crystal	space group	method	unit cell volume [Å³]	number of formula units Z	volume per atom [Å³]
PtCu3Al4	P4/mmm	HSE06 hybrid DFT	109.5	1	13.68